DFT results

Formula, Space group, Functional, Result
Cs3ZnH5 (cesium zinc hydride), "I4/mcm, no. 140", r²SCAN, electronic permittivity 3.09; ionic permittivity 5.36; refractive index 1.76; birefringence 0.026; reflectance below the gap 0.075; electronic polarisability 20.3 Å³ per formula unit
BaB5O7F3, "Cmc21, no. 36", r²SCAN, electronic permittivity 2.32; ionic permittivity 2.50; refractive index 1.52; birefringence 0.110; reflectance below the gap 0.043; electronic polarisability 13.9 Å³ per formula unit
BaV(BO3)2, "R-3, no. 148", r2SCAN+U and HSE06, electronic permittivity 3.81; ionic permittivity 11.6; refractive index 1.95; birefringence 0.243; reflectance below the gap 0.104; electronic polarisability 13.6 Å³ per formula unit
Li2CoW2O8 (lithium cobalt tungsten oxide), "P-1, no. 2", HSE, electronic permittivity 4.21; refractive index 2.05; birefringence 0.113; reflectance below the gap 0.119; electronic polarisability 16.8 Å³ per formula unit
La3CuSiS7, P63, HSE, electronic permittivity 6.10; refractive index 2.47; birefringence 0.048; reflectance below the gap 0.179; electronic polarisability 40.9 Å³ per formula unit
BaAsSe3, "P21/c, no. 14", r2SCAN and r2SCAN+rVV10, electronic permittivity 6.42; ionic permittivity 3.80; refractive index 2.53; birefringence 0.071; reflectance below the gap 0.188; electronic polarisability 23.1 Å³ per formula unit
barium perrhenate (BaRe2O8), "I-4, no. 82", r²SCAN, "electronic permittivity 2.75; lowest optical vibration at Γ 55 cm⁻¹; highest vibration at Γ, with the longitudinal shift 1005 cm⁻¹"
Cu2Fe2Ge4O13, "P21/m, no. 11", r2SCAN+U and HSE06, electronic permittivity 3.72; ionic permittivity 5.44; refractive index 1.93; birefringence 0.135; reflectance below the gap 0.101; electronic polarisability 28.5 Å³ per formula unit
chalcopyrite Ga0.5Al0.5As, -, r²SCAN, electronic permittivity 9.58
titanium sesquisulfate (Ti2(SO4)3), "P-1, no. 2", r2SCAN+U and HSE06, electronic permittivity 2.72; ionic permittivity 4.66; refractive index 1.65; birefringence 0.027; reflectance below the gap 0.060; electronic polarisability 20.2 Å³ per formula unit
K3(SeO4)F, I4/mcm, HSE, electronic permittivity 2.27; refractive index 1.51; birefringence 0.010; reflectance below the gap 0.041; electronic polarisability 10.8 Å³ per formula unit
Ag2ScGaSe4, I-4, r2SCAN and r2SCAN+rVV10, electronic permittivity 6.95; ionic permittivity 2.89; refractive index 2.64; birefringence 0.011; reflectance below the gap 0.202; electronic polarisability 32.8 Å³ per formula unit